{"formula": "O2RbTb", "sg": "#166", "xc": "DFT (r2SCAN)", "ab-plane effective electron mass [m₀]": 0.57, "electron effective mass along c [m₀]": 0.63}
{"formula": "C6H5FN2O", "sg": "#14", "xc": "r2SCAN+rVV10", "m_e* at 15° from c [m₀]": 2.2, "electron effective mass m* along a direction tilted 15° from the reciprocal axis a* [m₀]": 7.0, "electron effective mass along the b axis [m₀]": 14}
{"formula": "C7H10O5", "sg": "#1", "xc": "r2SCAN+rVV10", "electron m* at 7° relative to [110] [m₀]": 2.8, "electron m* at 12° relative to [011] [m₀]": 16, "electron m* at 14° relative to [1−11] [m₀]": 30}
{"formula": "Cl5FeW", "sg": "#15", "xc": "r2SCAN+U+rVV10", "effective electron mass in the a direction [m₀]": 23}